compound, space group, functional, theoretical blueshift of the absorption onset from the bandgap [eV], "E_onset (direct absorption, α = 10/μm) [eV]", 589 nm absorption coefficient due to k-conserving transitions [per μm], ideal solar cell efficiency for a 0.5 μm thick absorber with direct absorption only [%]
MgCr3(SO4)6, R3, r²SCAN+U shifted to the HSE06 gap, 0.04, 1.10, 5.5, 29.0